Simulation summary

- amorphous Zr93Y7 oxide: r2SCAN+rVV10 (remark: a learned potential made the glass) dens. 5.55 g/cm^3
- amorphous B14Fe71Ni9W6: r2SCAN meta-GGA (remark: a learned potential made the glass) mass density ρm 8.558 g/cm^3, average atomic coordination 12.315, avg. bond length 2.520 Å, per-atom formation energy 0.096 eV atom⁻¹
- PbSb2O6-type SrSb2O6 (space group P-31m): r2SCAN meta-GGA mass per unit volume 5.42 g/cm^3, energy relative to competing phases -104 meV/atom, cohesive energy 4.74 eV atom⁻¹
- Sc3InS (space group Pnma): r2SCAN meta-GGA mass per unit volume 4.40 g/cm^3
- Ca4MgTe2S3 (space group Imm2): HSE06 hybrid DFT mass per unit volume 3.453 g/cm^3, mean nearest-neighbour (NN) spacing 2.842 Å, lattice parameter a 4.109 Å, b 6.024 Å, c lattice constant 20.83 Å, average distance d_avg from S to the 6 nearest atoms 2.908 Å
- YTiSbO6 (space group P312): r2SCAN meta-GGA mass per unit volume 5.23 g/cm^3, energy relative to competing phases 19 meV/atom, cohesive energy 5.97 eV atom⁻¹
- Sr3Mo2Al3 (space group Cmcm): r2SCAN meta-GGA mass per unit volume 3.63 g/cm^3, energy relative to competing phases 71 meV/atom, cohesive energy 3.60 eV atom⁻¹, total density of states (TDOS) at EF 0.50 per eV per atom
- amorphous HfO2-SiO2-Al2O3 (37.2 mol% SiO2 and 16.3 mol% Al2O3, balance HfO2): r2SCAN+rVV10 (remark: a learned potential made the glass) mass density ρm 5.525 g/cm^3, E 111.682 GPa, average cation CN 5.024, avg. bond length 1.907 Å, per-atom formation energy -3.307 eV atom⁻¹
- amorphous GeO2-TiO2-ZrO2-Ta2O5 (15.4 mol% TiO2, 12.3 mol% ZrO2 and 2.6 mol% Ta2O5, balance GeO2): r2SCAN+rVV10 (remark: a learned potential made the glass) mass density ρm 4.104 g/cm^3, E 56.703 GPa, average cation CN 4.502, avg. bond length 1.837 Å, per-atom formation energy -2.231 eV atom⁻¹
- BaAu2GeSe4 (space group I222): r2SCAN+rVV10 mass per unit volume 6.94 g/cm^3, energy relative to competing phases 12 meV/atom, cohesive energy 3.86 eV atom⁻¹
- InZrTaN4 (space group P4_122): r2SCAN meta-GGA mass per unit volume 8.00 g/cm^3, cohesive energy 6.03 eV atom⁻¹
- amorphous Si83Zr12La5 oxide: r2SCAN+rVV10 (remark: a learned potential made the glass) mass density ρm 2.766 g/cm^3, E 63.646 GPa, average cation CN 4.230, avg. bond length 1.742 Å, per-atom formation energy -3.070 eV atom⁻¹
- Al4NP2Sb (space group P3m1): r2SCAN meta-GGA mass per unit volume 3.225 g/cm^3, mean nearest-neighbour (NN) spacing 2.232 Å, lattice parameter a 3.796 Å, c lattice constant 12.61 Å, Al-site bond distance averaged over the first neighbor shell 2.324 Å
- HfTa3C3Bi2 (space group P3m1): r2SCAN+rVV10 mass per unit volume 13.22 g/cm^3, cohesive energy 7.19 eV atom⁻¹, total density of states (TDOS) at EF 0.352 per eV per atom
- DyPdGe (space group Imm2): r2SCAN meta-GGA mass per unit volume 9.80 g/cm^3, energy relative to competing phases -53 meV/atom, total density of states (TDOS) at EF 0.36 per eV per atom
- In2WN4 (space group Fd-3m), no spin: r2SCAN meta-GGA mass per unit volume 8.68 g/cm^3, cohesive energy 4.73 eV atom⁻¹
- amorphous Ta0.83Hf0.17O2.415: r2SCAN+rVV10 (remark: a learned potential made the glass) mass density ρm 7.886 g/cm^3, E 102.904 GPa, average cation CN 5.810, avg. bond length 1.991 Å, per-atom formation energy -3.127 eV atom⁻¹
- PrClF2 (space group R-3m): r2SCAN+rVV10 mass per unit volume 4.91 g/cm^3
- amorphous Si0.7Ba0.2Y0.1OxNy (N/(N+O) = 0.16): r2SCAN+rVV10 (remark: a learned potential made the glass) dens. 3.56 g/cm^3
- Zn2ZrS4 (space group P3m1): r2SCAN+rVV10 mass per unit volume 3.98 g/cm^3, energy relative to competing phases 21 meV/atom, cohesive energy 4.40 eV atom⁻¹, total density of states (TDOS) at EF 0.05 per eV per atom
- valentinite (antimony trioxide): r2SCAN meta-GGA mass per unit volume 5.66 g/cm^3, energy relative to competing phases -55 meV/atom, cohesive energy 4.13 eV atom⁻¹ [lab value: density 5.8292 g/cm³ (valentinite, orthorhombic, X-ray); Sb2O3 (phase not stated): cohesive energy 4.0547 eV per atom (0 K)]
- Cs2Zn3F8 (space group C2/m): r2SCAN meta-GGA mass per unit volume 4.47 g/cm^3, energy relative to competing phases 38 meV/atom, cohesive energy 3.69 eV atom⁻¹
- SrCaNi2O4 (space group I4/mmm), no spin: r2SCAN meta-GGA mass per unit volume 5.34 g/cm^3, cohesive energy 5.09 eV atom⁻¹, total density of states (TDOS) at EF 0.573 per eV per atom
- C18H6Ca3O12 (space group R-3): r2SCAN+rVV10 mass per unit volume 2.02 g/cm^3